First-principles data

Within r2SCAN meta-GGA, Ag3 In1 Y2 in No. 69 is found to have a colour CIELAB (L*) of 80, a colour CIELAB (a*) of 3, a colour CIELAB (b*) of 14 and a colour CIELAB (C*) of 14.

LaRuAl4Si2 in P4/mmm was studied in r2SCAN meta-GGA, where its colour CIELAB (L*) equals 78, its colour CIELAB (a*) equals 3, its colour CIELAB (b*) equals 3 and its colour CIELAB (C*) equals 4.

C20H8NiS12 in No. 2 was studied in r2SCAN+rVV10, where its colour CIELAB (L*) equals 48, its colour CIELAB (a*) equals -4, its colour CIELAB (b*) equals -2 and its colour CIELAB (C*) equals 4.

Ca1 In1 O1 Sr2 in No. 123 was studied in r2SCAN+rVV10, where its colour CIELAB (L*) equals 65, its colour CIELAB (a*) equals -2, its colour CIELAB (b*) equals -3 and its colour CIELAB (C*) equals 3.

Within r2SCAN meta-GGA, Ca2 P1 Pd2 in No. 71 is found to have a colour CIELAB (L*) of 77, a colour CIELAB (a*) of -1, a colour CIELAB (b*) of 11 and a colour CIELAB (C*) of 11.

Y3ScTe4 in Cmmm was studied in r2SCAN+rVV10, where its colour CIELAB (L*) equals 55, its colour CIELAB (a*) equals 26, its colour CIELAB (b*) equals 23 and its colour CIELAB (C*) equals 35.

Within r2SCAN meta-GGA, Sr2MgAu4Si3 in P-4m2 is found to have a colour CIELAB (L*) of 78, a colour CIELAB (a*) of -3, a colour CIELAB (b*) of 4 and a colour CIELAB (C*) of 5.

Nb5Al3 in I4/mcm was studied in r2SCAN meta-GGA, where its colour CIELAB (L*) equals 79, its colour CIELAB (a*) equals -1, its colour CIELAB (b*) equals -1 and its colour CIELAB (C*) equals 2.

Ag2 Au4 Cu3 in No. 12 was studied in r2SCAN meta-GGA, where its colour CIELAB (L*) equals 85, its colour CIELAB (a*) equals 4, its colour CIELAB (b*) equals 13 and its colour CIELAB (C*) equals 14.

Ga2 La2 Rh1 in No. 12 was studied in r2SCAN meta-GGA, where its colour CIELAB (L*) equals 76, its colour CIELAB (a*) equals 5, its colour CIELAB (b*) equals 3 and its colour CIELAB (C*) equals 6.

Within r2SCAN meta-GGA, Al1 Ga3 Ni3 Pd1 in No. 146 is found to have a colour CIELAB (L*) of 78, a colour CIELAB (a*) of -3, a colour CIELAB (b*) of 3 and a colour CIELAB (C*) of 4.

Within r2SCAN meta-GGA, Ca1 Pd8 Sr3 in No. 160 is found to have a colour CIELAB (L*) of 81, a colour CIELAB (a*) of -3, a colour CIELAB (b*) of 12 and a colour CIELAB (C*) of 12.

Au2 Sc3 Zn4 in No. 12 was studied in r2SCAN meta-GGA, where its colour CIELAB (L*) equals 76, its colour CIELAB (a*) equals 4, its colour CIELAB (b*) equals 3 and its colour CIELAB (C*) equals 5.

Ir2 P1 Sn1 in No. 14 was studied in r2SCAN meta-GGA, where its colour CIELAB (L*) equals 78, its colour CIELAB (a*) equals -1, its colour CIELAB (b*) equals 1 and its colour CIELAB (C*) equals 2.

Within r2SCAN meta-GGA, Mg1 Ru1 Sb1 in No. 129 is found to have a colour CIELAB (L*) of 68, a colour CIELAB (a*) of 5, a colour CIELAB (b*) of 0.00 and a colour CIELAB (C*) of 5.

Within r2SCAN meta-GGA, Ag5 La1 in No. 191 is found to have a colour CIELAB (L*) of 84, a colour CIELAB (a*) of 2, a colour CIELAB (b*) of 11 and a colour CIELAB (C*) of 11.

Ta3Mo13 in Amm2 was studied in r2SCAN meta-GGA, where its colour CIELAB (L*) equals 82, its colour CIELAB (a*) equals 0.00, its colour CIELAB (b*) equals 0.00 and its colour CIELAB (C*) equals 1.

Mn2 Ti1 Zr1 in No. 123 was studied in r2SCAN meta-GGA, where its colour CIELAB (L*) equals 71, its colour CIELAB (a*) equals 3, its colour CIELAB (b*) equals -1 and its colour CIELAB (C*) equals 3.

As1 Bi2 P1 Y4 in No. 10 was studied in r2SCAN+rVV10, where its colour CIELAB (L*) equals 65, its colour CIELAB (a*) equals 2, its colour CIELAB (b*) equals -5 and its colour CIELAB (C*) equals 5.

Within r2SCAN meta-GGA, P2 Pd5 in No. 15 is found to have a colour CIELAB (L*) of 77, a colour CIELAB (a*) of 1, a colour CIELAB (b*) of 10 and a colour CIELAB (C*) of 10.

Within r2SCAN meta-GGA, Cu1 Pd2 Zn1 in No. 225 is found to have a colour CIELAB (L*) of 81, a colour CIELAB (a*) of 1, a colour CIELAB (b*) of 5 and a colour CIELAB (C*) of 5.

Within r2SCAN meta-GGA, Sc2Zn2Ga3 in Cmcm is found to have a colour CIELAB (L*) of 80, a colour CIELAB (a*) of -1, a colour CIELAB (b*) of 3 and a colour CIELAB (C*) of 3.

Within r2SCAN meta-GGA, MgHfNiRh in F-43m is found to have a colour CIELAB (L*) of 69, a colour CIELAB (a*) of -4, a colour CIELAB (b*) of 2 and a colour CIELAB (C*) of 5.

CaYNi8C2 in P6/mmm was studied in r2SCAN meta-GGA, where its colour CIELAB (L*) equals 80, its colour CIELAB (a*) equals -2, its colour CIELAB (b*) equals 2 and its colour CIELAB (C*) equals 3.

Within r2SCAN meta-GGA, B4 Nb1 Ti3 in No. 6 is found to have a colour CIELAB (L*) of 75, a colour CIELAB (a*) of -1, a colour CIELAB (b*) of 1 and a colour CIELAB (C*) of 1.

Cu2 Ge1 in No. 189 was studied in r2SCAN meta-GGA, where its colour CIELAB (L*) equals 83, its colour CIELAB (a*) equals -4, its colour CIELAB (b*) equals 1 and its colour CIELAB (C*) equals 4.

Within r2SCAN meta-GGA, Hf3Re2Zn in P4/mmm is found to have a colour CIELAB (L*) of 72, a colour CIELAB (a*) of -1, a colour CIELAB (b*) of -8 and a colour CIELAB (C*) of 8.

Within r2SCAN meta-GGA, As7 Er2 Ni12 in No. 174 is found to have a colour CIELAB (L*) of 74, a colour CIELAB (a*) of 2, a colour CIELAB (b*) of 7 and a colour CIELAB (C*) of 7.

Ba3 Pd8 Sr1 in No. 160 was studied in r2SCAN meta-GGA, where its colour CIELAB (L*) equals 77, its colour CIELAB (a*) equals -3, its colour CIELAB (b*) equals 8 and its colour CIELAB (C*) equals 9.

Within r2SCAN meta-GGA, Ge3 La1 Rh6 Sb1 in No. 187 is found to have a colour CIELAB (L*) of 77, a colour CIELAB (a*) of 0.00, a colour CIELAB (b*) of 2 and a colour CIELAB (C*) of 2.

BaSbBr in P21/m was studied in r2SCAN+rVV10, where its colour CIELAB (L*) equals 71, its colour CIELAB (a*) equals 1, its colour CIELAB (b*) equals 13 and its colour CIELAB (C*) equals 13.

Bi4 Pd6 Sr1 in No. 187 was studied in r2SCAN meta-GGA, where its colour CIELAB (L*) equals 76, its colour CIELAB (a*) equals 3, its colour CIELAB (b*) equals 6 and its colour CIELAB (C*) equals 7.